Computed values

Ca5Mg4V6O24 in I4122 by r²SCAN+U -> cell volume V (156 atoms) 1911 Å³
GdMgCo4 in F-43m by r2SCAN -> cell volume V (24 atoms) 347.8 Å³
Pd2CuZn6 in P-62m by r²SCAN+SOC -> cell volume V (9 atoms) 124.5 Å³
YTc4P2 in Cmmm by r2SCAN -> cell volume V (Z = 2) 217.0 Å³
IrSnTe4 in C2/m by PBEsol -> cell volume V (Z = 2) 325.6 Å³
InS (indium(II) sulfide) in P63/mmc by r²SCAN+rVV10 -> cell volume V 210.1 Å³, number of atoms in the cell 8, volume per atom 26.26 Å³
PdTe5 in P-3m1 by r2SCAN -> cell volume V 172.0 Å³, number of formula units Z 1
SnReS4 in P-6m2 by rev-vdW-DF2 -> cell volume V 120.7 Å³, number of formula units Z 1
Hf2RuZn in P4/mmm by r2SCAN -> cell volume V (4 atoms) 69.36 Å³
Au2Cd3 in R-3m by HSE06 -> cell volume V (hexagonal axes) 293.5 Å³, number of atoms in the cell 15
NiFeAl2S5 in C2/m by r²SCAN+rVV10 -> cell volume V (108 atoms) 2001 Å³
L10 VRh by optB88-vdW -> cell volume V 27.36 Å³, number of atoms in the cell 2
C15 LuRh2 in Fd-3m by r2SCAN -> cell volume V (24 atoms) 407.8 Å³
SrMo2H8 in Cm by r2SCAN -> cell volume V (Z = 2) 209.9 Å³
SrLuAuS3 in Cmcm by PET-OMAD-S (machine-learned potential) -> cell volume V 517.1 Å³, number of formula units Z 4, volume per atom 21.55 Å³
Zn2HgSeTe2 in Cm by HSE12s -> cell volume V (12 atoms) 346.7 Å³